Computed values

Q: What does r²SCAN give for CuTi4S8 (F-43m)?
A: The ħω_max is 50 meV.

Task: estimate the diffusion Monte Carlo on cohesion (with LDA's fixed nodes, against r²SCAN) result for MgAlBO4 (Pnma, #62).
Answer: diffusion Monte Carlo correction to the cohesive energy -0.03 eV atom⁻¹

Task: estimate the r²SCAN+rVV10 with HSE06 band edges result for a Ba self-interstitial in BaY2Te4 (Pnma, #62) (in the growth that favours it most) (remark: further charges may be stable).
Answer: defect formation enthalpy with the Fermi energy at midgap 2.18 eV

Task: estimate the r²SCAN result for the Bi24O33(AsO4)2 (111) surface (P222, #16) (remark: perhaps lowered by a distortion).
Answer: surface energy γ 0.56 J/m2

Task: estimate the r²SCAN + SOC result for n-type carriers in perovskite HoScO3.
Answer: maximum S²σ/τ at 300 K 22 ×10¹⁰ W/(m K² s), maximum S²σ/τ at 600 K 39 ×10¹⁰ W/(m K² s) and maximum S²σ/τ at 900 K 43 ×10¹⁰ W/(m K² s)

Q: What does r²SCAN with HSE06 band edges give for a Dy vacancy in double perovskite Ba2DySbO6 (remark: further charges may be stable)?
A: The E_ZPL (electron capture, initial charge +1) is 4.35 eV, the lattice relaxation energy for electron capture by the +1 charge state is 1.31 eV, the avg. phonon energy (e⁻ capture at q = +1) is 91 meV, the classical barrier for nonradiative electron capture in the +1 charge state is 1.75 eV, the PL band maximum ħω_max for radiative capture of a CBM electron in charge state +1 is 3.03 eV and the full width at half maximum of the emission band at 300 K for electron capture at charge +1 is 0.84 eV.

Q: What does r²SCAN with HSE06 band edges give for substitutional Li on the Sr site in Sr2NbN3 (C2/c, #15) (site 8f at 0.24 0.2 0.86, in the growth that favours it most)?
A: The defect formation energy ΔHD,q (q = +2, EF = EV) is 1.30 eV, the defect formation energy ΔHD,q (q = 0, EF = EV) is 2.37 eV and the defect formation energy ΔHD,q (q = -1, EF = EV) is 2.92 eV.

Task: estimate the HSE06+D3 result for Y2CBr2 (R-3m, #166).
Answer: volume per atom 23.9 Å^3/atom

Task: estimate the HSE result for NaLiTl2F8 (P2/m, #10).
Answer: theoretical VBM–CBM gap 4.07 eV

Q: What does r²SCAN give for CaRh2Sb2 (C2/m, #12)?
A: The small-sphere absorption in water over the 400–700 nm range is 18 μm²/μm³ and the small-sphere absorption in water over the 700–1350 nm range is 7.4 μm²/μm³.

Task: estimate the v2-sregTM result for Co2Ag3Al2 (C2/m, #12) (-2.4% biaxial strain in the (001) plane).
Answer: theoretical VBM–CBM gap 0.00 eV

Q: What does r²SCAN give for SiO2 (C2/m)?
A: The E_hull is 20 meV per atom, the E_coh per atom is 6.45 eV atom⁻¹ and the density ρ is 1.68 g/cc.
Experiment gives SiO2 (hexagonal quartz-like) a density of 2.65 g/cm³. Experiment gives SiO2 (phase not stated) a cohesive energy of 1864.9 kJ/mol, or 6.4428 eV per atom (enthalpy of atomisation at 298 K).

Task: estimate the r²SCAN result for Y3Pt8Ag (R3m, #160).
Answer: real part of the relative permittivity at 633 nm 5.6 and dielectric loss factor ε″ at 633 nm wavelength 22

Q: What does rev-vdW-DF2 give for WHfMo2S8 (P-6m2, #187)?
A: The volume per atom is 18.9 Å^3/atom.

Task: estimate the r²SCAN result for MnPdPt4As (P4/mmm).
Answer: D(EF) 0.32 per eV per atom

Task: estimate the r²SCAN result for BaLaNi2As2 (P-3m1, #164).
Answer: elastic stiffness C11 142 GPa, elastic stiffness C12 70.4 GPa, elastic stiffness C13 47.4 GPa, elastic stiffness C33 127 GPa, elastic stiffness C44 38.0 GPa and elastic stiffness C14 -1.4 GPa

Q: What does r²SCAN with HSE06 band edges give for TaGe2 on H-terminated diamond(001) (remark: this method failed its lab check)?
A: The Schottky barrier to the conduction band is 4.95 eV and the Schottky barrier to the valence band is 0.35 eV.

Q: What does r²SCAN give for YZnGa2Al (I-4m2, #119) (remark: metallic, and in good metals electrons carry most of the heat)?
A: The B/G is 2.21, the compressional wave velocity is 4.86 km/s, the transverse speed of sound is 2.59 km/s, the mean acoustic wave velocity is 2.89 km/s, the ΘD is 326 K and the minimum lattice thermal conductivity κ_min is 0.80 W/(m K).

Task: estimate the r²SCAN+rVV10 result for vacancy-ordered double perovskite Cs2SnCl6 (Fm-3m, #225).
Answer: bulk modulus K 16 GPa

Task: estimate the r²SCAN+rVV10 result for Mg(NH3)2Br2 (Pnma, #62).
Answer: E_hull 0.0 meV per atom, E_coh per atom 3.42 eV atom⁻¹ and density ρ 2.64 g/cc

Q: What does r²SCAN give for Sr2Ag3Au (Cm, #8)?
A: The D(EF) is 0.33 per eV per atom.

Q: What does PBEsol + SOC give for LaIr2GeSi (I4mm)?
A: The ρa(300 K) is 36 μΩ-cm and the resistivity parallel to c at 300 K is 13 μΩ-cm.

Q: What does HSE give for Ra2VS4 (P21/m)?
A: The theoretical minimum direct energy gap is 1.92 eV and the theoretical Eg^SOC is 1.90 eV.

Task: estimate the r²SCAN result for the (001) surface of Sr2ZrTiO6 (I4/m) (ending in Sr2O2 over ZrTiO4 and, on the other side, ending in ZrTiO4 over Sr2O2).
Answer: mean surface energy γ 1.22 J/m2, energy of occupied surface states above the valence band maximum 0.99 eV and mean direction-averaged surface stress (tensile positive) 1.3 N/m